Simulation summary

According to GGA-PBE, triclinic LaB2O4Cl [P-1] has a magnetic moment of 0.00 μB/formula unit.
According to r²SCAN, Ti2GaGe3 [Amm2] has a magnetic moment of 0.00 μB/formula unit.
According to r²SCAN, SrNi2O4Br [P21/m] (remark: the magnetic order is undecided) has a magnetic moment of 1.00 μB/formula unit.
According to r²SCAN, Ba(OH)Cl·2H2O [P4/nmm] has a magnetic moment of 0.00 μB/formula unit.
According to HSE, MgZn3Te4 [I-42m] has a magnetic moment of 0.00 μB/formula unit.
According to AM05, trigonal PtVHfSe6 [P3m1] has a magnetic moment of 0.00 μB/formula unit.
According to r²SCAN, Mn3Ni2 [P4/mmm] has a magnetic moment of 9.54 μB/formula unit.
At the r²SCAN level, tetragonal Co3Mn4 [I4/mmm] shows a magnetic moment of 0.00 μB/formula unit.
According to r²SCAN, CrAg3S4 [P-43m] (remark: another spin order may be lower) has a magnetic moment of 1.20 μB/formula unit.
At the GGA-PBEsol level, rhombohedral Mg2Mn3STe4 [R3m] (remark: not the ground state) shows a magnetic moment of 14.89 μB/formula unit.
At the r²SCAN level, monoclinic BiAsO4 (bismuth(III) arsenate) [P21/m] shows a magnetic moment of 0.00 μB/formula unit.
At the r²SCAN level, La2CoNi3As4 [P-4m2] shows a magnetic moment of 1.57 μB/formula unit.